First-principles data

At the hybrid DFT (HSE06) level, the Hf-Sn pair (Hf$_\text{In}$–Sn$_\text{Ga}$) in InGaZnO$_{4}$ in No. 10 (ordered alloy structure) (remark: Hf_In–Sn_Ga(+2) can rearrange into a lower defect) shows a net spin magnetic moment m$_{s}$ at defect charge +2 of 0 Bohr magnetons. According to hybrid DFT (HSE06), the Mg-N pair (Mg$_\text{Ga}$–N$_\text{P}$) in 3C-GaP has a net spin magnetic moment m$_{s}$ at defect charge -1 of 0 Bohr magnetons. According to hybrid DFT (HSE06), the P-vacancy pair (P$_\text{Se}$–V$_\text{W}$) in 2H-WSe$_{2}$ (remark: P_Se–v_W can rearrange into a lower defect; another spin is within 0.1 eV) has a net spin magnetic moment m$_{s}$ at defect charge -1 of 2 Bohr magnetons and a net spin magnetic moment m$_{s}$ at defect charge -2 of 1 Bohr magnetons. According to hybrid DFT (HSE06), the B-Be pair (B$_\text{Al}$–Be$_\text{Al}$) in w-AlN (remark: the host may rearrange around B_Al–Be_Al(+1); another spin is within 0.1 eV) has a net spin magnetic moment m$_{s}$ at defect charge +1 of 2 Bohr magnetons. According to hybrid DFT (HSE06), La on Hf's site in HfO2 in Pca21 (remark: the host may rearrange around La_Hf(+2); another spin is within 0.1 eV) has a net spin magnetic moment m$_{s}$ at defect charge +2 of 3 Bohr magnetons. At the hybrid DFT (HSE06) level, the C-vacancy pair (C$_\text{N}$–V$_\text{B}$) in hexagonal BN (remark: C_N–v_B(-3) may not be converged; C_N–v_B can rearrange into a lower defect) shows a net spin magnetic moment m$_{s}$ at defect charge -3 of 1 Bohr magnetons. At the hybrid DFT (HSE06) level, the Ca-La pair (Ca$_\text{Al}$–La$_\text{Al}$) in corundum (Al$_{2}$O$_{3}$) (remark: another spin is within 0.1 eV) shows a net spin magnetic moment m$_{s}$ at defect charge +2 of 1 Bohr magnetons. At the hybrid DFT (HSE06) level, the N-N pair (N$_\text{O}$–N$_\text{O}$) in Cu$_{2}$O in No. 224 shows a net spin magnetic moment m$_{s}$ at defect charge -1 of 1 Bohr magnetons and a net spin magnetic moment m$_{s}$ at defect charge -2 of 0 Bohr magnetons. According to hybrid DFT (HSE06), Al on Mg's site next to B on Mg's site in MgO in Fm-3m (remark: Al_Mg–B_Mg can rearrange into a lower defect) has a net spin magnetic moment m$_{s}$ at defect charge +2 of 0 Bohr magnetons and a net spin magnetic moment m$_{s}$ at defect charge +1 of 1 Bohr magnetons. According to hybrid DFT (HSE06), the Ge-Si pair (Ge$_\text{Zr}$–Si$_\text{Zr}$) in monoclinic ZrO$_{2}$ in No. 14 (remark: a level of Ge_Zr–Si_Zr may be missing) has a net spin magnetic moment m$_{s}$ at defect charge +1 of 1 Bohr magnetons, a net spin magnetic moment m$_{s}$ at defect charge 0 of 0 Bohr magnetons and a net spin magnetic moment m$_{s}$ at defect charge -2 of 0 Bohr magnetons. According to hybrid DFT (HSE06), a Zr dopant on a Si site (Zr$_\text{Si}$) in low quartz (SiO$_{2}$) has a net spin magnetic moment m$_{s}$ at defect charge 0 of 0 Bohr magnetons and a net spin magnetic moment m$_{s}$ at defect charge -1 of 1 Bohr magnetons. At the hybrid DFT (HSE06) level, the C-Si pair (C$_\text{O}$–Si$_\text{Ga}$) in β-Ga$_{2}$O$_{3}$ (remark: C_O–Si_Ga(+5) may not be converged) shows a net spin magnetic moment m$_{s}$ at defect charge +5 of 0 Bohr magnetons.